Simulation summary

compound; space group; case; theory; remark; result
Na3O6Rb2Re; C2/m; point defect Pr_{Na}, 4h site at (0, 0.17, 0.5), under the most favorable growth conditions for the defect; r2SCAN with HSE06 band edges; further charges may be stable; "formation energy in the +2 charge state with the Fermi level at the valence band maximum -4.90 eV; formation energy in the +1 charge state with the Fermi level at the valence band maximum -2.76 eV"
Pt6Rh5V; Immm; -; r2SCAN; -; "unscreened plasma frequency 4.48 eV; r.m.s. Fermi speed 3.03 ×10⁵ m/s; interconnect figure of merit ρλ 8.23 ×10⁻¹⁶ Ω m²; smallest intraband plasma frequency 4.22 eV; maximum plasma frequency 4.90 eV; product of bulk resistivity and mean free path (ρ0λ) along the optimal axis 6.95 ×10⁻¹⁶ Ω m²"
CuGaN2Ti4; P-6m2; neutral point defect V_{Ti} (site 1 of 2), 32-atom cell, chemical potentials of the pure elements; PET-OMat-S (machine-learned potential); -; formation enthalpy 3.39 eV
Cu2Hf4O; Fd-3m; -; r2SCAN; -; "number of 5d electrons per hafnium atom in filled states 3.1; band center ε_5d − EF of occupied Hf states -2.14 eV; number of 3d electrons per copper atom in filled states 9.6; band center ε_3d − EF of occupied Cu states -3.60 eV; number of 2p electrons per oxygen atom in filled states 4.8; band center ε_2p − EF of occupied O states -7.70 eV"
hexagonal zinc oxide (11-20)/anosovite-type tantalum(V) nitride (110); -; -; r2SCAN+rVV10; -; "ideal work of separation 1.61 J/m^2; minimum interfacial distance 1.97 Å; interfacial dipole 0.19 eV"
bulk 2H-tungsten(IV) selenide; -; interstitial ruthenium diffusion, charge state 0, unpaired electrons: 2; HSE06; -; Em in the (0 0 1) plane 0.83 eV
Hf2MnN4; P6_3/mmc; -; r2SCAN; the magnetic order is undecided; "maximum on-site magnetic moment 2.72 Bohr magnetons; magnetic polarization J 0.44 T; spin polarization ratio at the Fermi energy (absolute value) 85 %; energy advantage of parallel spin alignment over the best alternative arrangement 2 meV per magnetic atom"
bismuth vanadium tetraoxide; Pbcn; -; r2SCAN; -; "shear modulus 37 GPa; Young's modulus 97 GPa"
Zr5SbAs2; I4/mcm; -; r2SCAN; -; computed band gap including spin-orbit coupling 0.00 eV
ScMoO4F; C2/m; (001) surface, 14.8 Å film; PBEsol; -; CBM depth below vacuum 5.19 eV
MgHfF6; C2/m; -; PBEsol; -; average electron effective mass 0.61 m₀
amorphous Co0.71Hf0.14B0.15; -; -; r2SCAN; "a learned potential made the glass; this method failed its lab check"; phonon contribution to the thermal conductivity at room temperature 0.64 W/(m K)
Ba4GeP; P4/mmm; -; MACE-MPA-0 (machine-learned potential); -; bulk modulus B0 28 GPa
HfNbW2C4; Cmmm; on the lattice of HfNbTi2C4; HSE06; -; computed VBM–CBM gap 0.00 eV
4H-stannic sulfide; P6_3mc; point defect Nb_{Sn}; DD-RSH-CAM; -; "(+/0) defect level above the top of the valence band 1.25 eV; (+/0) defect level below the bottom of the conduction band 1.28 eV"
Co9Mg2Y; R-3m; -; r2SCAN; -; "unscreened plasma frequency 3.96 eV; r.m.s. Fermi speed 3.59 ×10⁵ m/s; interconnect figure of merit ρλ 14.4 ×10⁻¹⁶ Ω m²; smallest intraband plasma frequency 3.68 eV; maximum plasma frequency 4.10 eV; product of bulk resistivity and mean free path (ρ0λ) along the optimal axis 12.8 ×10⁻¹⁶ Ω m²"
AlO5SrV; C2/c; neutral vanadium-on-strontium antisite, 32-atom supercell; LDA; -; computed highest occupied to lowest unoccupied eigenvalue gap 0.070 eV
In2Sn2Sr; R-3m; -; r2SCAN; -; cell volume per atom 30.0 Å³/atom
Zr4Ti3; P63/m; -; r2SCAN; -; "free-carrier plasma energy without interband screening 2.24 eV; smallest principal Drude plasma energy ħω_p 1.84 eV; first (lowest) plasmon energy 9.63 eV; plasmonic figure of merit −ε′/ε″ at 633 nm 0.07; solar absorptance of an opaque sample 37 %; visible transmittance T_vis at a film thickness of 10 nm 17 %"
hexagonal Ga2S3; P61; -; r2SCAN; -; "rms atomic displacement of gallium per Cartesian direction at 298 K 0.101 Å; rms atomic displacement of sulfur per Cartesian direction at 298 K 0.107 Å"
C6H7BrO3; P2_12_12_1; point defect V_{O}, 4a site at x = 0.18, y = 0.53, z = 0.74, in equilibrium with the competing phases the host would decompose into; r2SCAN+rVV10 with HSE06 band edges; Its formation energy is below zero at every Fermi level, so either the crystal takes up this defect in bulk, or a competing phase that would limit it isn't listed; formation energy (EF = Eg/2) -1.23 eV
(001)-oriented AuZn5 surface; P2_1/m; 11.3 Å thin film; HSE06; doubtful; average DOS within approximately ±0.2 eV of the Fermi level 0.237 states/eV per atom
MgO12S3Zr; R3c; -; r2SCAN; -; "number of 4d electrons per zirconium atom in filled states 1.8; DOS-weighted average of E − E_VBM over occupied Zr 4d states -4.56 eV; number of 3p electrons per sulfur atom in filled states 1.2; DOS-weighted average of E − E_VBM over occupied S 3p states -6.24 eV; number of 2p electrons per oxygen atom in filled states 4.9; DOS-weighted average of E − E_VBM over occupied O 2p states -2.95 eV"
NiSi2V2; Immm; -; HSE06; -; lowest optical-branch frequency at the BZ center (negative for an imaginary mode) 17.09 cm^-1
AsBiGa2; I-42d; -; r2SCAN+rVV10; -; "shortest Ga–As bond length 2.47 Å; shortest Ga–Bi bond length 2.71 Å"
(210)-oriented IrNi surface; Pnma; -; r2SCAN; -; vacuum work function 5.23 eV
AgBa2NaO4; P4/mmm; -; r2SCAN; -; "mean onsite force constant of the sodium atoms 69 N/m; mean onsite force constant of the silver atoms 364 N/m; mean onsite force constant of the barium atoms 96 N/m; mean onsite force constant of the oxygen atoms 126 N/m"
AsS2; C2; hole transport; r2SCAN+SOC; -; "maximum power factor divided by relaxation time at room temperature 13 ×10¹⁰ W/(m K² s); maximum power factor divided by relaxation time at 600 K 36 ×10¹⁰ W/(m K² s); maximum power factor divided by relaxation time at 900 K 54 ×10¹⁰ W/(m K² s)"
N4UZr3; P2/c; -; r2SCAN; -; "number of 2p electrons per nitrogen atom in filled states 4.0; band center ε_2p − EF of occupied N states -4.94 eV"
Al2Ga8Zn; P4/mmm; -; r2SCAN; -; "unsigned quadrupole coupling constant (QCC) of Al 0.232 MHz; position of the highest-frequency peak in the aluminum NQR spectrum 0.070 MHz"
Cu4K4S3Se; Imm2; -; PBEsol; without LO-TO splitting; highest Γ-point phonon frequency 325 cm^-1
(001)-oriented anhydrous sodium alum surface; C2/m; -; band alignment in G0W0 (on r2SCAN's bands); -; "IP (G0W0, most stable surface) 8.38 eV; surface EA (G0W0) -1.50 eV"